First-principles data

* Sc2Rh6C (Fm-3m): r2SCAN meta-GGA dNN(Rh–C) 2.03 Å, dNN(Sc–Rh) 2.81 Å
* C₁₃H₁₆Ru (P-1): r2SCAN+rVV10 dNN(C–H) 1.08 Å, shortest C–C distance 1.41 Å, dNN(Ru–C) 2.12 Å
* ZrTi₃Zn₄ (P4/mmm): r2SCAN meta-GGA dNN(Ti–Zn) 2.70 Å, dNN(Zr–Zn) 2.81 Å
* V2AsN (P63/mmc): r2SCAN meta-GGA dNN(V–N) 2.06 Å, dNN(V–As) 2.58 Å
* RbAcVS4 (P21/m): r2SCAN+rVV10 dNN(V–S) 2.18 Å, dNN(Ac–S) 3.01 Å, dNN(Rb–S) 3.42 Å
* Hf₆ZrTi₂ (P6/mmm): r2SCAN meta-GGA shortest Hf–Hf distance 2.84 Å, shortest Ti–Ti distance 2.84 Å, dNN(Hf–Zr) 3.08 Å
* LaCoZn₃ (P2₁/m): r2SCAN meta-GGA dNN(Co–Zn) 2.45 Å, dNN(La–Co) 3.10 Å
* SrMgCuSn₂ (I-4m2): r2SCAN meta-GGA dNN(Cu–Sn) 2.77 Å, dNN(Mg–Sn) 2.77 Å, dNN(Sr–Sn) 3.53 Å
* Rb4VS4 (P42/nmc): r2SCAN+rVV10 dNN(V–S) 2.23 Å, dNN(Rb–S) 3.35 Å
* CaZn5Al2 (Immm): r2SCAN meta-GGA dNN(Zn–Al) 2.50 Å, dNN(Ca–Al) 3.24 Å
* SrSc₂S₄ (Pnma): r2SCAN meta-GGA dNN(Sc–S) 2.55 Å, dNN(Sr–S) 3.02 Å
* Ni₆Sn₂Si (P-62m): r2SCAN meta-GGA dNN(Ni–Si) 2.25 Å, dNN(Ni–Sn) 2.52 Å
* MnNiP₂ (Pmc2₁): r2SCAN meta-GGA dNN(Mn–P) 2.24 Å, dNN(Ni–P) 2.28 Å
* C7H5ClN4O (P21/c): r2SCAN+rVV10 dNN(C–H) 1.08 Å, dNN(O–N) 1.24 Å, dNN(C–N) 1.32 Å, shortest N–N distance 1.32 Å, shortest C–C distance 1.39 Å, dNN(C–Cl) 1.67 Å
* Ba₃Pd₇Ga₂ (R-3m): r2SCAN meta-GGA dNN(Pd–Ga) 2.52 Å, shortest Pd–Pd distance 2.84 Å, dNN(Ba–Ga) 3.33 Å, dNN(Ba–Pd) 3.35 Å
* TlY₂F₇ (Cmmm): r2SCAN meta-GGA dNN(Y–F) 2.18 Å, dNN(Tl–F) 3.02 Å